vdW-DF-cx predicts that vulcanite (CuTe) has a net magnetic moment of 0.00 μB/formula unit.